At the the learned potential PET-OMATPES, at its own relaxed structure and not DFT's level, NiBa2As2 (Pmmn) shows a volume in a learned potential, at its own relaxed structure of 29.63 Å³ per atom, a formation energy in a learned potential, at its own relaxed structures of -1.026 eV per atom and an energy above rivals in a learned potential, at its own relaxed structures of 88 meV per atom.